We ran r2SCAN+U on La4Cu3MoO12 in No. 11 and found that its E_form is -2.60 eV/atom.

When Tl2Ag(CO3)2 in No. 12 is calculated with r²SCAN, the average Bader volume of Tl is 28.5 Å³, the average Bader volume of Ag is 18.5 Å³, the average Bader volume of C is 3.2 Å³ and the average Bader volume of O is 14.8 Å³.

We ran r²SCAN on WCrFeAl in No. 216 and found that its aluminum 3p occupation number per atom is 2.5 and its occupied Al 3p band center relative to the Fermi level is -3.68 eV.

When Cu2Ge(PO4)2(OH)2·4H2O in No. 14 is calculated with r²SCAN, the rms displacement of H along the a axis at 298 K is 0.176 angstrom, the b-axis RMS displacement of H at 298 K is 0.215 angstrom, the rms displacement of H along c at 298 K is 0.194 angstrom, the rms displacement of P along the a axis at 298 K is 0.069 angstrom, the b-axis RMS displacement of P at 298 K is 0.095 angstrom and the rms displacement of P along c at 298 K is 0.080 angstrom.

When cubic TaN(100) deposited on tetragonal NdOBr(001) is calculated with r2SCAN+rVV10 (remark: this method failed a lab check: work of separation), the ideal work of separation is 0.554 J/m^2.

We ran r2SCAN with HSE06 band edges on Ti on Ga's site in zinc-blende GaAs in F-43m and found that its (+/0) CTL above the VBM is 0.55 eV, its donor ionization energy (+/0) is 0.80 eV, its acceptor ionization energy (0/-) is 1.17 eV and its (0/-) CTL below the CBM is 0.18 eV. Measurements on GaAs (F-43m) find a defect level above the valence band of 0.6 eV (for Ti, donor, Ti3+/Ti4+, Ga site, capacitance spectroscopy), a defect level below the conduction band of 1 eV (for Ti, donor, substitutional, DLTS and capacitance transient) and a defect level above the valence band of 1.29 eV (for Ti, acceptor (-/0), substitutional on cation site).

We ran r²SCAN on LaMn2C2 in Fddd and found that its ⟨ε2^inter⟩ (800–2500 nm) is 30.

We ran r2SCAN+rVV10 on LiSrCdAsS in No. 164 and found that its bulk modulus B is 51 GPa.

We ran r2SCAN+rVV10 on Rb2CuTe2 in No. 12 and found that its imaginary part of the interband dielectric function at 0.5 eV is 10, its imaginary part of the interband dielectric function at 0.75 eV is 13, its imaginary part of the interband dielectric function at 1 eV is 7.5, its imaginary part of the interband dielectric function at 1.25 eV is 6.1, its imaginary part of the interband dielectric function at 1.5 eV is 0.97 and its imaginary part of the interband dielectric function at 2 eV is 0.20.

When BaPbSSe in R3m is calculated with PBEsol, the stiffness matrix element C13 is 39.54 GPa, the stiffness matrix element C33 is 70.72 GPa, the stiffness matrix element C44 is 38.79 GPa, the Hill-averaged Poisson ratio is 0.283, the vL (polycrystal) is 3.625 km/s and the polycrystalline transverse sound velocity is 1.994 km/s.

We ran r2SCAN+rVV10 with HSE06 band edges on a nitrogen-on-sulfur substitution (NS) in Ag2HgGeTe2S2 in No. 5 and found that its acceptor ionization energy (0/-) is 0.13 eV and its (0/-) CTL below the CBM is 0.73 eV.

We ran PBEsol+DMFT on HfVBr6 in No. 162 and found that its highest long-lived on-site d-electron moment in the paramagnetic (PM) phase is 2.931 Bohr magnetons and its maximum instantaneous local moment of a d shell is 3.057 Bohr magnetons.

We ran r²SCAN on Nb2VAlB8 in P6/mmm and found that its volume per atom is 8.7 Å³/atom.

When Ba3Zn2Ga3 in No. 12 is calculated with r²SCAN, the mean Bader charge on barium atoms is 1.16 e, the mean Bader charge on zinc atoms is -0.41 e and the mean Bader charge on gallium atoms is -0.88 e.

When LaBiO4 in I41/a is calculated with r2SCAN + SOC, the S (undoped, 900 K) is -806 μV/K.

We ran AM05 on Hf4MnPd3 in No. 123 and found that its N(E) within ~0.2 eV of EF is 0.785 states/eV per atom.

We ran r2SCAN+rVV10 on AuRuF7 in P21 and found that its calculated E_gap is 0.85 eV.

We ran r2SCAN+rVV10 on KPb2Cl5 in No. 14 and found that its F_vib(50 K) is 20 meV/atom, its F_vib(100 K) is 13 meV/atom, its F_vib(200 K) is -15 meV/atom, its F_vib(298 K) is -55 meV/atom, its F_vib(600 K) is -221 meV/atom and its F_vib(1000 K) is -500 meV/atom.

We ran HSE06 on K4NpPu3O12 in C2/m and found that its calculated E_gap is 1.95 eV.

We ran r²SCAN on La2RhSi in No. 11 and found that its real part of the dielectric constant at a wavelength of 633 nm is 3.2 and its imaginary part of the dielectric constant at a wavelength of 633 nm is 17.

We ran DD-RSH-CAM on antisite tin on the calcium sublattice (SnCa) in nordenskiöldine (CaSn(BO3)2) (remark: further charges may be stable) and found that its (2+/0) CTL above the VBM is 4.17 eV and its (2+/0) CTL below the CBM is 3.82 eV.

When the (001) face of BaZn2Si2O7 in No. 63 (top layer half a layer of Zn, then 2 O) is calculated with r²SCAN, the E_surf is 1.00 J/m^2.

We ran r²SCAN on Th4Si3S in No. 139 and found that its ⟨ε2^inter⟩ (800–2500 nm) is 13.

When Sr6CrN5 in No. 193 is calculated with r²SCAN, the minimum chromium–nitrogen bond distance d_min is 1.79 angstrom and the minimum strontium–nitrogen bond distance d_min is 2.57 angstrom.

When LaPdGaAl2 in Imm2 is calculated with r²SCAN, the gallium 4s occupation number per atom is 1.1, the occupied Ga 4s band center relative to the Fermi level is -6.43 eV, the gallium 4p occupation number per atom is 2.2, the occupied Ga 4p band center relative to the Fermi level is -2.84 eV, the aluminum 3p occupation number per atom is 2.1 and the occupied Al 3p band center relative to the Fermi level is -2.82 eV.

When the ZrNi/AlN(0001) interface is calculated with r²SCAN, the interfacial energy γ is 1.85 J/m^2.

When Li3Sn in No. 225 (under 3 GPa) is calculated with r²SCAN (remark: without LO-TO splitting), the highest Γ-point phonon frequency is 394 cm-1.

We ran r2SCAN with HSE06 band edges on a germanium monovacancy (VGe) in zinc-blende GeSi in No. 216 (defect formation energy minimized over growth conditions) and found that its formation energy (charge +2, Fermi level at VBM) is 4.08 eV, its formation energy (charge -1, Fermi level at VBM) is 3.73 eV, its formation energy (charge -2, Fermi level at VBM) is 4.32 eV, its formation energy (charge -3, Fermi level at VBM) is 5.49 eV and its formation energy (charge -4, Fermi level at VBM) is 7.04 eV.

When Cs2YbIBrCl2 in No. 107 is calculated with r2SCAN+rVV10, the E_above_hull is 3 meV/atom, the cohesion energy is 3.62 eV/atom, the density is 4.46 g/cc and the formation energy with SOC is -2.260 eV/atom.

We ran r²SCAN on YbCrMnP2 in No. 119 and found that its 400–700 nm absorption cross section per volume of a sphere in water in the small-particle limit is 14 μm²/μm³ and its 700–1350 nm absorption cross section per volume of a sphere in water in the small-particle limit is 5.5 μm²/μm³.

We ran r²SCAN on La5CdSi2 in I4/mcm and found that its mean Bader charge on lanthanum atoms is 1.04 e, its mean Bader charge on cadmium atoms is -1.89 e and its mean Bader charge on silicon atoms is -1.66 e.

When CaCuPtSi2 in No. 119 (+2.4% biaxial strain in (001), no Poisson relaxation) is calculated with r²SCAN, the frequency of the lowest Γ-point optical mode (negative values denote imaginary frequencies) is 75.24 cm-1.